Computed values

With r2SCAN+rVV10 with HSE06 band edges, we obtain for P6<sub>3</sub>/mmc Zr<sub>2</sub>N<sub>2</sub>S(0001)/Imma Zn<sub>2</sub>SnO<sub>4</sub>(101) [spinel (111)] a VBO (Zr<sub>2</sub>N<sub>2</sub>S relative to Zn<sub>2</sub>SnO<sub>4</sub>) of 1.97 eV and a CBO (Zr<sub>2</sub>N<sub>2</sub>S relative to Zn<sub>2</sub>SnO<sub>4</sub>) of 0.59 eV.
Calculations on Fm-3m SrO(100)/Pca2<sub>1</sub> ZrO<sub>2</sub>(100) with r2SCAN+rVV10 with HSE06 band edges yield a VBO (SrO relative to ZrO<sub>2</sub>) of 0.85 eV and a CBO (SrO relative to ZrO<sub>2</sub>) of 0.13 eV.
With r2SCAN+rVV10 with HSE06 band edges, we obtain for R-3m TlErS<sub>2</sub>(0001)/P2<sub>1</sub>/m Bi<sub>2</sub>In<sub>4</sub>S<sub>9</sub>(101) (remark: 4f levels left out) a VBO (TlErS<sub>2</sub> relative to Bi<sub>2</sub>In<sub>4</sub>S<sub>9</sub>) of 1.29 eV.
Calculations on Pbam Bi<sub>2</sub>Al<sub>4</sub>O<sub>9</sub>(010)/Fm-3m CaF<sub>2</sub>(110) with r2SCAN+rVV10 with HSE06 band edges yield a VBO (Bi<sub>2</sub>Al<sub>4</sub>O<sub>9</sub> relative to CaF<sub>2</sub>) of 2.08 eV and a CBO (Bi<sub>2</sub>Al<sub>4</sub>O<sub>9</sub> relative to CaF<sub>2</sub>) of -3.55 eV.
With r2SCAN+rVV10 with HSE06 band edges, we obtain for P63mc CdS(10-10) on I41/a BaWO4(101) a VBO (CdS relative to BaWO<sub>4</sub>) of 1.62 eV and a CBO (CdS relative to BaWO<sub>4</sub>) of -2.41 eV.
With r2SCAN+rVV10 with HSE06 band edges, we obtain for C2/c Ba<sub>2</sub>ZnO<sub>3</sub>(001)/P2<sub>1</sub>/c La<sub>2</sub>Si<sub>2</sub>O<sub>7</sub>(001) a VBO (Ba<sub>2</sub>ZnO<sub>3</sub> relative to La<sub>2</sub>Si<sub>2</sub>O<sub>7</sub>) of 2.16 eV and a CBO (Ba<sub>2</sub>ZnO<sub>3</sub> relative to La<sub>2</sub>Si<sub>2</sub>O<sub>7</sub>) of -0.316 eV.
With r2SCAN+rVV10 with HSE06 band edges, we obtain for P6<sub>3</sub>/mmc MoSe<sub>2</sub>(0001)/Immm LiC(101) a VBO (MoSe<sub>2</sub> relative to LiC) of 0.92 eV and a CBO (MoSe<sub>2</sub> relative to LiC) of -2.32 eV.
With r2SCAN+rVV10 with HSE06 band edges, we obtain for Pnma Ca<sub>2</sub>Sn(100)/Cmc2<sub>1</sub> Ge<sub>2</sub>ON<sub>2</sub>(010) a VBO (Ca<sub>2</sub>Sn relative to Ge<sub>2</sub>ON<sub>2</sub>) of 4.36 eV and a CBO (Ca<sub>2</sub>Sn relative to Ge<sub>2</sub>ON<sub>2</sub>) of 0.28 eV.
Calculations on Fm-3m MgS(100)/F-43m InP(100) with r2SCAN+rVV10 with HSE06 band edges yield a VBO (MgS relative to InP) of -1.54 eV and a CBO (MgS relative to InP) of 0.911 eV.
With r2SCAN+rVV10 with HSE06 band edges, we obtain for Fm-3m LiBr(100)/Pnma CuSbS<sub>2</sub>(001) a VBO (LiBr relative to CuSbS<sub>2</sub>) of -1.92 eV and a CBO (LiBr relative to CuSbS<sub>2</sub>) of 2.57 eV.
With r2SCAN+rVV10 with HSE06 band edges, we obtain for Imma NiFe<sub>2</sub>O<sub>4</sub>(100) [spinel (110)]/F-43m InP(110) a VBO (NiFe<sub>2</sub>O<sub>4</sub> relative to InP) of -0.748 eV and a CBO (NiFe<sub>2</sub>O<sub>4</sub> relative to InP) of 0.384 eV.
With r2SCAN+rVV10 with HSE06 band edges, we obtain for Fd-3m ZnGa<sub>2</sub>O<sub>4</sub>(111)/R-3m Tl<sub>2</sub>O(0001) a VBO (ZnGa<sub>2</sub>O<sub>4</sub> relative to Tl<sub>2</sub>O) of -1.59 eV and a CBO (ZnGa<sub>2</sub>O<sub>4</sub> relative to Tl<sub>2</sub>O) of 1.87 eV.
Calculations on P312 SrGeTeO<sub>6</sub>(0001)/P6<sub>3</sub>/mmc BaAgSb(10-10) with r2SCAN+rVV10 with HSE06 band edges yield a VBO (SrGeTeO<sub>6</sub> relative to BaAgSb) of -4.29 eV and a CBO (SrGeTeO<sub>6</sub> relative to BaAgSb) of 0.60 eV.
Calculations on P-3m1 Mg<sub>3</sub>Sb<sub>2</sub>(0001)/P6<sub>3</sub>/mmc Al<sub>5</sub>C<sub>3</sub>N(0001) with r2SCAN+rVV10 with HSE06 band edges yield a VBO (Mg<sub>3</sub>Sb<sub>2</sub> relative to Al<sub>5</sub>C<sub>3</sub>N) of 1.56 eV and a CBO (Mg<sub>3</sub>Sb<sub>2</sub> relative to Al<sub>5</sub>C<sub>3</sub>N) of -0.227 eV.
Calculations on P6<sub>3</sub>/mmc Na<sub>3</sub>Sb(0001)/P6<sub>3</sub>/mmc WS<sub>2</sub>(0001) with r2SCAN+rVV10 with HSE06 band edges yield a VBO (Na<sub>3</sub>Sb relative to WS<sub>2</sub>) of 1.08 eV and a CBO (Na<sub>3</sub>Sb relative to WS<sub>2</sub>) of 0.466 eV.
With r2SCAN+rVV10 with HSE06 band edges, we obtain for P2<sub>1</sub>2<sub>1</sub>2<sub>1</sub> KAs(001)/I-42d CuInS<sub>2</sub>(110) a VBO (KAs relative to CuInS<sub>2</sub>) of 0.651 eV and a CBO (KAs relative to CuInS<sub>2</sub>) of 0.809 eV.